First-principles data

According to r2SCAN with HSE06 band edges, N_O in Ruddlesden-Popper SrLa2Al2O7 (Wyck. 4e, frac. coords [0, 0, 0.3]) (remark: further charges may be stable) has a ZPL position for electron capture by a center of charge 0 of 2.48 eV, a relaxation energy for electron capture in charge state 0 of 0.95 eV, an avg. phonon energy (e⁻ capture at q = 0) of 54 meV, a lower bound on the HR factor for electron capture at charge 0 of 17.5 and a peak emission energy E_em for electron capture at charge 0 (if radiative) of 1.54 eV.

At the r2SCAN with HSE06 band edges level, Si_Mg in clinopyroxene calcium magnesium metasilicate (remark: further charges may be stable) shows a ZPL (h⁺ capture at q = 0) of 5.06 eV, a Franck-Condon shift d_FC for capture of a hole by a center of charge 0 of 1.74 eV, an average phonon energy for hole capture in charge state 0 of 72 meV, a lower-bound Huang-Rhys factor for capture of a hole by the defect with charge 0 of 24.0, a classical barrier for nonradiative hole capture in charge state 0 of 1.59 eV and a luminescence peak if a centre of charge 0 captures a hole radiatively of 3.32 eV.

At the r2SCAN+rVV10 with HSE06 band edges level, Br_Se in triclinic In1 Se3 in P1 (Wyckoff site 1a, x = 0.56, y = 0.9, z = 0.86) shows a ZPL (h⁺ capture at q = -1) of 0.78 eV, a Franck-Condon shift d_FC for capture of a hole by a center of charge -1 of 0.41 eV, an average phonon energy for hole capture in charge state -1 of 10 meV, a lower-bound Huang-Rhys factor for capture of a hole by the defect with charge -1 of 38.9, a classical barrier for nonradiative hole capture in charge state -1 of 0.09 eV and a luminescence peak if a centre of charge -1 captures a hole radiatively of 0.38 eV.

According to r2SCAN with HSE06 band edges, O_i in orthorhombic barium digermanate in Cmce (remark: further charges may be stable) has a ZPL (h⁺ capture at q = -2) of 2.08 eV, a Franck-Condon shift d_FC for capture of a hole by a center of charge -2 of 0.89 eV, a classical barrier for nonradiative hole capture in charge state -2 of 0.39 eV and a luminescence peak if a centre of charge -2 captures a hole radiatively of 1.19 eV.